AM05 run on Mg3Pd4Al2 (P-3m1), neutral Mg-on-Al antisite, 36-atom cell, from the pure elements (remark: doubtful: it includes the strain energy of another functional's geometry) finished: E_f = 0.45 eV
DFT (r2SCAN) run on Ba3ZnNb2O9 (P-3m1), neutral O vacancy, site 6i at 0.17 0.83 0.68, O-rich finished: E_f = 5.89 eV
DFT (r2SCAN) run on Hf₃Co₄Si₄ (Immm), neutral Vac(Co) center, 33-atom cell, from the pure elements finished: E_f = 1.73 eV
DFT (r2SCAN) run on IrGe2 (Fm-3m), neutral Ir vacancy, 24-atom cell, Ge-rich finished: E_f = 1.38 eV
DFT (r2SCAN) run on valentinite (Sb₂O₃), neutral Vac(Sb) center, Sb-rich finished: E_f = 4.61 eV
DFT (r2SCAN) run on InGaS2 (I4/mcm), neutral Ga vacancy, 32-atom cell, from the pure elements finished: E_f = 3.89 eV
DFT (r2SCAN) run on TaW (Fd-3m), neutral W vacancy, W-rich finished: E_f = 4.60 eV
DFT (r2SCAN) run on YIrPtSi2 (P4/nmm), neutral Si vacancy (5-fold site), 40-atom cell, from the pure elements finished: E_f = 3.99 eV
DFT (r2SCAN) run on CaZr₄(PO₄)₆ (R3̄), neutral Vac(P) center, P-rich finished: E_f = 12.99 eV
r²SCAN+U run on Sr₆YFe(BO₃)₆ (R3̄), neutral Vac(B) center, B-rich finished: E_f = 9.02 eV
DFT (PBEsol) run on Mg₂Cd₅STe₆ (Cm), neutral Vac(Te) center (site 1 of 6), 28-atom cell, from the pure elements finished: E_f = 2.62 eV
hybrid DFT (HSE06) run on Ta₂WTiC₄ (Cmmm), neutral Vac(Ti) center, 32-atom cell, from the pure elements (remark: doubtful: it includes the strain energy of another functional's geometry) finished: E_f = 5.16 eV